AlBNAs (R3m), -3% (0001) biaxial strain, out-of-plane dimension fixed
functional: PET-OMat-S (machine-learned potential)
E_strain: 28.50 meV atom⁻¹
average in-plane stress (tensile positive): -12.70 GPa

rock-salt calcium telluride, -3% (111) biaxial strain, out-of-plane dimension fixed
functional: PBEsol
E_strain: 17.65 meV atom⁻¹
average in-plane stress (tensile positive): -3.198 GPa

Ga2AlN3 (Imm2), +2% uniaxial strain along [010]
functional: PET-OMat-S (machine-learned potential)
E_strain: 4.128 meV atom⁻¹
uniaxial stress (+ tensile, − compressive): 5.673 GPa

zinc-blende GaSb (F-43m), +3% uniaxial strain along [001], other dimensions held
functional: PW91
E_strain: 5.544 meV atom⁻¹
uniaxial stress (+ tensile, − compressive): 2.141 GPa

sodium (Na) (Im-3m), +1% (110) biaxial strain, out-of-plane dimension fixed
functional: EAM (force field)
E_strain: 0.414 meV atom⁻¹
average in-plane stress (tensile positive): 0.164 GPa

SiGe (P-6m2), +2.4% biaxial strain in the (0001) plane
functional: LDA
E_strain: 15.18 meV atom⁻¹
average in-plane stress (tensile positive): 4.702 GPa

zinc oxide (ZnO) (F-43m), +2.4% (001) biaxial strain, out-of-plane dimension fixed
functional: Tersoff (force field)
E_strain: 12.56 meV atom⁻¹
average in-plane stress (tensile positive): 6.725 GPa

rock-salt strontium selenide, biaxially strained by +3% in the (001) plane
functional: WC
E_strain: 17.56 meV atom⁻¹
average in-plane stress (tensile positive): 2.891 GPa

B2 ruthenium monosilicide, uniaxial [110] strain of +1.5%
functional: PBE
E_strain: 1.659 meV atom⁻¹
uniaxial stress (+ tensile, − compressive): 3.087 GPa

O3-NaCoO2 (R-3m), +1% biaxial strain in the (0001) plane
functional: PET-OMAD-S (machine-learned potential)
E_strain: 2.069 meV atom⁻¹
average in-plane stress (tensile positive): 3.710 GPa

InAlN2 (Pmc21), biaxially strained by +0.8% in the (001) plane
functional: PBE
E_strain: 1.587 meV atom⁻¹
average in-plane stress (tensile positive): 2.503 GPa

rutile-type ruthenium dioxide, uniaxial [110] strain of +1.5%
functional: GFN1-xTB (tight binding)
E_strain: 1.911 meV atom⁻¹
uniaxial stress (+ tensile, − compressive): 3.012 GPa

HfSiC2 (R3m), +1% uniaxial strain along [0001]
functional: r2SCAN
E_strain: 1.365 meV atom⁻¹
uniaxial stress (+ tensile, − compressive): 3.387 GPa

zinc-blende BeS (F-43m), +1.6% uniaxial strain along [111]
functional: PET-MAD-S 1.6 (machine-learned potential)
E_strain: 2.296 meV atom⁻¹
uniaxial stress (+ tensile, − compressive): 3.134 GPa

CdZnSe2 (P-4m2), uniaxially strained by -3% along [001], zero transverse strain
functional: PET-OMAD-S (machine-learned potential)
E_strain: 5.452 meV atom⁻¹
uniaxial stress (+ tensile, − compressive): -2.348 GPa

Mg3NF3 (Pm-3m), +2.4% (111) biaxial strain, out-of-plane dimension fixed
functional: PBE
E_strain: 10.23 meV atom⁻¹
average in-plane stress (tensile positive): 5.811 GPa